First-principles data

When CoRu₄Ir₄ (I4/mmm, #139) is calculated with r²SCAN, the magnitude of ms(Co) with SOC is 1.69 μB and the total spin moment M_spin with spin–orbit coupling (SOC) is 1.53 μB per formula unit. We ran r²SCAN on YSc₃O₆ (P2₁/m, #11) and found that its magnetic moment is 0.0 μB per atom. We ran r²SCAN with spin–orbit coupling on SrYAgSeS₂ (Cmcm, #63) and found that its intrinsic σ/τ at 900 K is 4.7e-05 ×10¹⁸ per Ω m s. When BaCaSr4In2O2 (I4/mmm) is calculated with HSE, the mean atomic volume is 28 Å³ per atom.